First-principles data

Task: estimate the GGA-PBEsol result for the yttrium carbide Y2C [No. 166].
Answer: unit cell volume (hexagonal axes, 9 atoms) 200.8 Å³

Q: What does r²SCAN give for Sc3P2S [No. 71]?
A: The unit cell volume is 221.5 Å³ and the number of atoms in the cell is 12.

Task: estimate the r²SCAN result for the titanium platinum aluminum germanide Ti4Pt4AlGe3 [No. 215].
Answer: unit cell volume (12 atoms) 211.8 Å³

Q: What does HSE give for Na2Ti2Sb2O [No. 139]?
A: The unit cell volume (Z = 2) is 289.5 Å³.

Task: estimate the SevenNet-l3i5 (machine-learned potential) result for the calcium platinum oxide Ca4PtO6 [No. 167].
Answer: unit cell volume (hexagonal axes) 872.7 Å³ and number of atoms in the cell 66

Q: What does rVV10 give for the hafnium zirconium platinum selenide HfZrPtSe6 [No. 156]?
A: The unit cell volume is 222.3 Å³ and the number of atoms in the cell is 9.

Q: What does r²SCAN give for Li2CuNbSe2S2 [Cmm2]?
A: The unit cell volume (Z = 2) is 420.8 Å³.

Task: estimate the GGA-PBEsol result for the copper zinc lead sulfide Cu2ZnPbS4 [No. 31].
Answer: unit cell volume 323.2 Å³ and number of atoms in the cell 16

Q: What does SevenNet-0 (machine-learned potential) give for LiICl2 [R-3m] (remark: doubtful: it relaxed to a cell whose proportions differ from the given one's by over 8%)?
A: The unit cell volume (hexagonal axes, 12 atoms) is 445.8 Å³.

Task: estimate the r²SCAN result for Zn(NH2)2 [No. 217].
Answer: unit cell volume (84 atoms) 990.4 Å³

Task: estimate the HSE result for MnGa2Se4 [I-4].
Answer: unit cell volume 358.1 Å³, number of atoms in the cell 14 and volume per atom 25.58 Å³

Q: What does r²SCAN give for K2NiF4-type Rb2CdCl4?
A: The unit cell volume is 442.6 Å³, the number of formula units Z is 2 and the volume per atom is 31.62 Å³.

Task: estimate the SCAN result for Hf4CN3 [Pm-3m].
Answer: unit cell volume (Z = 1) 92.56 Å³

Task: estimate the r²SCAN result for the iron gallium germanide Fe14GaGe [No. 65].
Answer: unit cell volume 383.0 Å³ and number of formula units Z 2

Q: What does LDA give for C [No. 166]?
A: The unit cell volume (hexagonal axes) is 106.4 Å³, the number of atoms in the cell is 12 and the volume per atom is 8.864 Å³.

Task: estimate the GGA-PBE result for pyrite PtP2.
Answer: unit cell volume 191.1 Å³, number of atoms in the cell 12 and volume per atom 15.92 Å³

Task: estimate the r²SCAN+rVV10 result for ordered InSb0.0625As0.9375 [No. 217].
Answer: unit cell volume (64 atoms) 1825 Å³

Q: What does r²SCAN+SOC give for Ti3NbC2N2 [No. 65]?
A: The unit cell volume (16 atoms) is 161.7 Å³.

Task: estimate the r²SCAN result for In2AlGaP2Sb2 [No. 6].
Answer: unit cell volume 217.4 Å³, number of atoms in the cell 8 and volume per atom 27.17 Å³

Task: estimate the r²SCAN+rVV10 result for intermetallic Hf2Ni3Cu4 [No. 12].
Answer: unit cell volume 231.5 Å³ and number of atoms in the cell 18

Q: What does GGA-PBEsol give for RuCo2PtSi2 [P4mm]?
A: The unit cell volume is 70.57 Å³ and the number of atoms in the cell is 6.

Task: estimate the MACE-MPA-0 (machine-learned potential) result for the cesium aluminum selenide CsAlSe2 [No. 15].
Answer: unit cell volume 571.5 Å³, number of atoms in the cell 16 and volume per atom 35.72 Å³

Q: What does PET-OMat-S (machine-learned potential) give for intermetallic ZrZn [No. 62]?
A: The unit cell volume (8 atoms) is 150.9 Å³ and the volume per atom is 18.87 Å³.

Task: estimate the r²SCAN result for the scandium cobalt antimonide Sc2CoSb [No. 11].
Answer: unit cell volume 158.9 Å³ and number of formula units Z 2